Q: What does mBEEF give for orthorhombic ZrIrAs (Imm2)?
A: The density of states within about 0.2 eV of the Fermi level is 0.343 states/eV per atom.

Q: What does DFT-PBEsol give for monoclinic Mn2Fe2PdPt (P2/m) (remark: not the ground state)?
A: The magnetic moment is 2.08 μB/atom.

Q: What does r2SCAN with HSE06 band edges give for a nitrogen-on-selenium substitution (N_Se) in tetragonal Y2Hf2O5Se2 (I4/mmm) (remark: further charges may be stable)?
A: The zero phonon line (electron capture at charge 0) is 2.36 eV, the relaxation energy (electron capture at charge 0) is 0.79 eV, the mean phonon energy (electron capture at charge 0) is 44 meV, the lower bound on the Huang Rhys factor (electron capture at charge 0) is 18.1, the classical barrier to nonradiative capture (electron capture at charge 0) is 0.77 eV and the emission peak if radiative (electron capture at charge 0) is 1.57 eV.

Q: What does r2SCAN+rVV10 give for orthorhombic Cs2SnP2 (Ibam)?
A: The hole mass (along c) is 0.86 m_e, the hole mass (along b) is 1.2 m_e and the hole mass (along a) is 2.0 m_e.

Q: What does r2SCAN+rVV10 give for trigonal GdYCBr2 (P3m1)?
A: The layer net moment is 7 μB per formula unit, the layer thickness between outermost nuclei is 6.55 Å, the layer strain when freed is 0.0 %, the layer spacing in the crystal is 9.76 Å and the shortest contact between layers is 3.88 Å.

Q: What does DFT (r2SCAN) give for orthorhombic LaSn (Cmmm)?
A: The colour CIELAB (L*) is 80, the colour CIELAB (a*) is 3, the colour CIELAB (b*) is 2 and the colour CIELAB (C*) is 3.

Q: What does DFT (r2SCAN) give for tetragonal HfNi15Al4 (P4/mmm)?
A: The field gradient Vzz (Hf) is 1.25 ×10²¹ V/m², the field gradient's asymmetry (Hf) is 0.00, the quadrupole coupling size (Hf) is 102 MHz and the highest NQR line (Hf) is 21.8 MHz.

Task: estimate the r2SCAN+rVV10 result for the tetragonal silver indium sulfide (110)/tetragonal InGaP2(100) [zincblende (110)] heterointerface (remark: not checked against measurements).
Answer: valence offset (film less substrate) -0.33 eV and conduction offset (film less substrate) -0.92 eV

Q: What does DFT (r2SCAN) give for orthorhombic CaB2H8 (C222)?
A: The magnetic moment is 0.00 μB/atom.

Task: estimate the DFT-PBEsol result for trigonal RbCsAg2Te2 (P-3m1).
Answer: theoretical band gap 0.49 eV

Q: What does DFT (r2SCAN) give for tetragonal Ni6As (P4/mmm)?
A: The magnetic moment is 0.00 μB/atom.

Q: What does DFT (r2SCAN) give for hexagonal HfCu2Zn3 (P6/mmm)?
A: The field gradient Vzz (Hf) is 13.6 ×10²¹ V/m², the field gradient's asymmetry (Hf) is 0.00, the quadrupole coupling size (Hf) is 1110 MHz, the highest NQR line (Hf) is 238 MHz, the field gradient Vzz (Cu) is -2.89 ×10²¹ V/m² and the field gradient's asymmetry (Cu) is 0.00.

Q: What does hybrid DFT (HSE06) give for tetragonal GeSiS4 (I-4)?
A: The lattice thermal conductivity in its best direction at 300 K by the Boltzmann equation in HSE06 is 11.55 W/(m K).

Task: estimate the DFT (r2SCAN) result for a (20-1) slab of monoclinic Zr8N7 (C2/m) (Zr4N3 termination above Zr4N4 and, on the other side, Zr4N4 termination above Zr4N3).
Answer: mean surface energy 1.61 J/m² and mean tensile surface stress averaged over directions 3.9 N/m

Task: estimate the DFT (r2SCAN) result for monoclinic Mg3HfZr2N6 (C2/m).
Answer: hole mass (at 19° from [10−1]) 0.81 m_e, hole mass (along b) 0.95 m_e and hole mass (at 22° from [101]) 0.96 m_e

Task: estimate the HISS+SOC result for tetragonal Sr2AuSb (P4/mmm).
Answer: theoretical band gap 0.00 eV